First-principles data

Mg2AgAlTe4 (I-42m), -1.5% biaxial strain in the (100) plane, other dimensions held
functional: r2SCAN+rVV10
electron effective mass: 0.18 m_e

BaAt2 (P-3m1)
functional: r2SCAN+D3(BJ)
remark: doubtful
electron effective mass: 0.26 m_e

Tl3UF8 (I4/mmm)
functional: r2SCAN+U
electron effective mass: 38.00 m_e

Cs$_{2}$KInSb$_{2}$ (Ibam)
functional: r2SCAN+rVV10
electron effective mass: 0.73 m_e

CsLaMgSe₃ (Cmcm)
functional: r2SCAN+rVV10
electron effective mass: 0.77 m_e

SnCd$_{3}$S$_{4}$ (Pm)
functional: GGA-PBEsol
remark: doubtful
electron effective mass: 0.37 m_e

YIn$_{2}$ScO$_{6}$ (P1)
functional: r²SCAN
electron effective mass: 0.37 m_e

3R-TaS2 (R3m)
functional: r2SCAN+rVV10
electron effective mass: 1.90 m_e

Rb2As2P (Fmmm)
functional: r2SCAN+rVV10
electron effective mass: 0.65 m_e

C$_{24}$H$_{24}$I$_{2}$S$_{2}$Si$_{2}$ (P$\bar{1}$)
functional: r2SCAN+rVV10
electron effective mass: 6.20 m_e

AgAsP2Se6 (R-3)
functional: r2SCAN+rVV10
electron effective mass: 1.10 m_e

Cs2TiTeS2 (Cmcm)
functional: r2SCAN+rVV10
electron effective mass: 1.10 m_e

ZrHf$_{2}$S$_{3}$Se$_{3}$ (P3m1)
functional: HSE06+D3(BJ)
electron effective mass: 0.55 m_e

Ba$_{4}$Pd$_{3}$O$_{9}$ (P1)
functional: r²SCAN
electron effective mass: 6.90 m_e

Rb2GeP2 (Ibam)
functional: r2SCAN+rVV10
electron effective mass: 1.10 m_e

silicon tetrahydride (I$\bar{4}$3m), at 1 GPa
functional: HSE06+D3
electron effective mass: 0.82 m_e